First-principles data

According to HSE06, C (carbon) in C2/m has a unit cell volume (12 atoms) of 72.19 Å³ and a volume per atom of 6.016 Å³.

At the PET-OMat-S (machine-learned potential) level, IrCoNiPdSi8 in R3m shows a unit cell volume (hexagonal axes, 36 atoms) of 519.5 Å³.

At the r2SCAN+rVV10 level, Ti2PdTe3Se3 in R3 shows a unit cell volume (hexagonal axes) of 671.1 Å³, a number of atoms in the cell of 27 and a volume per atom of 24.86 Å³.

According to r2SCAN+rVV10, C21H12F3NO3 in P-1 has a unit cell volume (80 atoms) of 781.6 Å³ and a volume per atom of 9.770 Å³.

At the PET-MAD-S 1.6 (machine-learned potential) level, MoNb2Al9 in Fmmm shows a unit cell volume (48 atoms) of 742.2 Å³.

According to PBEsol, YZnIn in C2/m has a unit cell volume of 261.6 Å³ and a number of atoms in the cell of 12.

According to LDA, Ag (elemental silver) in Fm-3m has a unit cell volume of 65.14 Å³ and a number of atoms in the cell of 4.

According to PBE, CoNiSi2 in Pmc21 has a unit cell volume of 95.69 Å³ and a number of formula units Z of 2.